Computed values

At the r2SCAN+rVV10 level, SiO₂(001) (I-42d) (distorted by relaxation) on cubic ZrN(100) (remark: an idealized interface; this method failed its lab check) shows an inverse interface capacitance with both electronic and lattice screening of 1.7 m²/F and an excess equivalent oxide thickness Δteq with ions relaxed in the field of 0.6 Å.
At the r2SCAN+rVV10 level, R3c LiTaO3(11-20) on Fm-3m Rh(110) (remark: it rests on a soft mode; an idealized interface; this method failed its lab check) shows an inverse interface capacitance with both electronic and lattice screening of -0.4 m²/F and an excess equivalent oxide thickness Δteq with ions relaxed in the field of -0.1 Å.
According to r2SCAN+rVV10, orthorhombic PbZrO₃(001) (distorted by relaxation) on hexagonal WC(10-10) (remark: it rests on a soft mode; an idealized interface; this method failed its lab check) has an inverse interface capacitance with both electronic and lattice screening of 0.5 m²/F and an excess equivalent oxide thickness Δteq with ions relaxed in the field of 0.2 Å.
At the r2SCAN+rVV10 level, cubic SrF₂(111) on tetragonal WSi₂(110) (remark: an idealized interface; this method failed its lab check) shows an inverse interface capacitance with both electronic and lattice screening of -1.2 m²/F and an excess equivalent oxide thickness Δteq with ions relaxed in the field of -0.4 Å.
According to r2SCAN+rVV10, C2/m Al2O3(100) on Fm-3m Al(100) (remark: an idealized interface; this method failed its lab check) has an inverse interface capacitance with both electronic and lattice screening of 2.6 m²/F and an excess equivalent oxide thickness Δteq with ions relaxed in the field of 0.9 Å.
At the r2SCAN+rVV10 level, ferroelectric orthorhombic HfO₂(100) on α-W(100) (remark: an idealized interface; this method failed its lab check) shows an inverse interface capacitance with both electronic and lattice screening of -0.1 m²/F and an excess equivalent oxide thickness Δteq with ions relaxed in the field of 0.0 Å.
At the r2SCAN+rVV10 level, triclinic HfZrO₄(001) on fcc Rh(100) (remark: an idealized interface; this method failed its lab check) shows an inverse interface capacitance with both electronic and lattice screening of 0.6 m²/F and an excess equivalent oxide thickness Δteq with ions relaxed in the field of 0.2 Å.